When AlGa3N2Sb2 (space group Cmm2, No. 35) is calculated with HSE, the theoretical band gap is 0.00 eV. When S4Se2Sn3 (space group P3m1, No. 156) is calculated with LDA, the theoretical band gap is 0.74 eV. We ran r²SCAN on Au4GaSn (space group Cmc2_1, No. 36) and found that its theoretical band gap is 0.00 eV. We ran HSE on F6InSrTl (space group Imma, No. 74) and found that its theoretical band gap is 5.91 eV.